Calculations on Fe2MnPd in Fm-3m with revTPSS yield a magnetic moment of 9.56 μB per formula unit. With r²SCAN, we obtain for orthorhombic K2ZnSi2O6 in C2221 a magnetic moment of 0.00 μB per formula unit. With r²SCAN, we obtain for triclinic SrCaB5O9Cl·H2O in P1 a magnetic moment of 0.00 μB per formula unit. Calculations on monoclinic Y3C2 in C2/m with r²SCAN (remark: the magnetic order is undecided) yield a magnetic moment of 0.99 μB per formula unit. Calculations on Heusler DyPd2Sn with r²SCAN (remark: 4f moments left out) yield a magnetic moment of 0.00 μB per formula unit. Calculations on monoclinic Fe3Ni8 in C2/m with r²SCAN yield a magnetic moment of 14.42 μB per formula unit. Calculations on tetragonal Gd2YAg2Al in I4mm with r²SCAN (remark: another spin order may be lower) yield a magnetic moment of 14.76 μB per formula unit. With r²SCAN, we obtain for Dy3Hg5Tl in P63/mcm (remark: 4f moments left out) a magnetic moment of 0.00 μB per formula unit. With r²SCAN, we obtain for hexagonal K3Cu3S4 in P-6m2 a magnetic moment of 0.00 μB per formula unit. With HSE06, we obtain for trirutile copper(II) tantalate (remark: other calculations of this phase find no net moment) a magnetic moment of 1.00 μB per formula unit. With r²SCAN, we obtain for rhombohedral Zr5Al2C3 in R-3m a magnetic moment of 0.00 μB per formula unit. Calculations on cubic PtCo3Al4 in Im-3m with LDA (remark: another spin order may be lower) yield a magnetic moment of 0.91 μB per formula unit. With r²SCAN, we obtain for Ba2PtSiO6 in Pnma a magnetic moment of 0.00 μB per formula unit. Calculations on orthorhombic FeBi in Cmcm with LDA (remark: not the ground state) yield a magnetic moment of 0.00 μB per formula unit. With r²SCAN+rVV10, we obtain for hexagonal Y2Ni12P7 in P-6 a magnetic moment of 0.00 μB per formula unit. With HSE06, we obtain for triclinic FeVO4 in P-1 a magnetic moment of 0.00 μB per formula unit. Calculations on monoclinic CsIn5S8 in C2/m with r²SCAN+rVV10 yield a magnetic moment of 0.00 μB per formula unit. Calculations on orthorhombic Ge5Si3Se8S8 in P222 with HSEsol yield a magnetic moment of 0.00 μB per formula unit. Calculations on rhombohedral ScHf2TaCo8 in R3m with r²SCAN yield a magnetic moment of 8.35 μB per formula unit. With r²SCAN, we obtain for orthorhombic KCu(CO3)F in Pmc21 a magnetic moment of 0.00 μB per formula unit. Calculations on orthorhombic K2CdSn in Cmcm with r²SCAN+rVV10 yield a magnetic moment of 0.00 μB per formula unit. With r²SCAN, we obtain for monoclinic Pd6AgAu in C2/m a magnetic moment of 1.42 μB per formula unit. Calculations on rhombohedral AgCdTeI in R3m with r²SCAN+rVV10 yield a magnetic moment of 0.00 μB per formula unit. With HSEsol, we obtain for rhombohedral titanium trifluoride a magnetic moment of 1.0 μB per formula unit. Calculations on monoclinic SrFeIrO6 in C2 with r²SCAN yield a magnetic moment of 7.00 μB per formula unit. With HSEsol, we obtain for monoclinic Cs2PdTe2 in C2/m a magnetic moment of 0.00 μB per formula unit. With r²SCAN, we obtain for monoclinic Ca3MnCr2O8 in P21 (remark: another spin order may be lower) a magnetic moment of 9.00 μB per formula unit. With r²SCAN, we obtain for monoclinic W3Ru3Cd in Cm (remark: the magnetic order is undecided) a magnetic moment of 0.02 μB per formula unit. Calculations on Sr3CdIrO6 in R-3c with LDA yield a magnetic moment of 0.73 μB per formula unit. With r²SCAN, we obtain for tetragonal In3AlN4 in I-42m a magnetic moment of 0.00 μB per formula unit. Calculations on monoclinic Li2Ni2GaAlO6 in C2 with r²SCAN+U yield a magnetic moment of 0.00 μB per formula unit. With r²SCAN0, we obtain for A-type cerium(III) oxide (remark: in its own antiferromagnetic order) a magnetic moment of 0.00 μB per formula unit.